Simulation summary

Formula	Symmetry	Theory	Result
C1 Cr3 Zn2	P-3m1, trigonal	r2SCAN	volume of the conventional unit cell 75.30 Å³; number of atoms in the cell 6; volume per atom 12.55 Å³
Li2 O3 Pb2	I213, cubic	HSE06	cell volume V (Z = 4) 458.9 Å³
MnCo4Al3	Pmmm	r2SCAN	unit cell volume 92.00 Å³; number of atoms in the cell 8; volume per atom 11.50 Å³
Ru5Ni	P-6m2	OFR2	unit-cell volume 78.04 Å³; number of formula units Z 1; volume per atom 13.01 Å³
Bi2 P1 Zr3	Cmcm, orthorhombic	HSEsol	volume of the unit cell 523.0 Å³; number of atoms in the cell 24; volume per atom 21.79 Å³
CaMgInZn3	I4/mmm	HSE06	unit cell volume (24 atoms) 504.3 Å³
Ba1 Bi2 O4	P4/mmm, tetragonal	r2SCAN+rVV10	volume of the unit cell 154.1 Å³; number of atoms in the cell 7
Fe1 Nb1 O4	Cmcm, orthorhombic	PBEsol	volume of the conventional unit cell (Z = 4) 306.9 Å³
CsCl-type AuLi	-	PBEsol	cell volume V (2 atoms) 28.62 Å³
L12 Ag3Mg	Pm-3m, cubic	PBEsol	cell volume V 67.99 Å³; number of atoms in the cell 4; volume per atom 17.00 Å³
Mo1 Se4 Ta1	Cm, monoclinic	rVV10	cell volume V 527.9 Å³; number of atoms in the cell 24
Ga1 Mn1 Pt2	Fm-3m, cubic	PBE	cell volume (16 atoms) 240.7 Å³
alpha-PbO2-type SiO2	-	r2SCAN+D3(BJ)	unit-cell volume 91.14 Å³; number of formula units Z 4
Al1 C1 Si1 Ta1	R3m, rhombohedral	PBEsol	conventional cell volume (hexagonal axes, 12 atoms) 156.4 Å³
Pt1 Si1 Ti1	Pnma, orthorhombic	CHGNet 0.3.0+D3(BJ) (machine-learned potential)	volume of the unit cell 173.1 Å³; number of formula units Z 4
Ag1 Ba2 I2 S2	I4/mmm, tetragonal	r2SCAN+rVV10	unit cell volume 441.1 Å³; number of formula units Z 2
Y2Ru3Cu	R-3m	r2SCAN	conventional cell volume (hexagonal axes, Z = 3) 311.9 Å³
Rh3 Th1	Pm-3m, cubic	BEEF-vdW	cell volume V (Z = 1) 71.64 Å³; volume per atom 17.91 Å³
Heusler NbNi2Ga	Fm-3m, cubic	N12	volume of the conventional unit cell 207.1 Å³; number of atoms in the cell 16; volume per atom 12.94 Å³
Cd5 Lu1 Ni1	Cmcm, orthorhombic	r2SCAN	volume of the conventional unit cell 560.8 Å³; number of formula units Z 4; volume per atom 20.03 Å³
As5 Hf2 P1 Y4	Cm, monoclinic	r2SCAN	conventional cell volume (24 atoms) 536.9 Å³; volume per atom 22.37 Å³
Ti8NiHg3	P4/mmm	r2SCAN	unit cell volume (Z = 1) 206.4 Å³
Ni1 Si1 Ti2	P4/mmm, tetragonal	HSE06	conventional cell volume (4 atoms) 54.35 Å³; volume per atom 13.59 Å³
Ag8 Ge1	I4/mmm, tetragonal	SOGGA11	unit cell volume (18 atoms) 332.6 Å³; volume per atom 18.48 Å³